Calculated properties

RbCoF₃ [Pm3̄m] / r2SCANh / spin moment per Co atom 2.64 Bohr magnetons; vs lab value: RbCoF3 (phase not stated): ordered moment = 3 μB (for Co, 4.2 K)